Simulation summary

WNi5Ir6 [Immm] / DFT-r2SCAN / field gradient Vzz (W) -5.73 ×10²¹ V/m² / field gradient's asymmetry (W) 0.38
In₃O₄ [Fd3̄m, no. 227] / DFT-r2SCAN / least plasma energy over polarisations 3.08 eV / ratio of the second-greatest to the greatest of the three principal plasma energies 1 / share of sunlight that a flat surface absorbs 67 % / transmittance of daylight through a film 10 nm thick 90 % / plasmonic quality −ε1/ε2 at 633 nm 0.26 / reflectance at 633 nm 26 %
LaGaAl [P-6m2] / vdW-DF3-opt1 / lowest optical phonon at the zone centre (negative if imaginary) 72.39 cm⁻¹
La6CoGe2S14 [P3] / r2SCAN shifted to the HSE06 gap / refractive index at long wavelengths 2.40 / electronic permittivity 5.78 / refractive index at 589 nm 2.51 / birefringence at long wavelengths 0.013 / birefringence at 589 nm 0.013 / Abbe number 18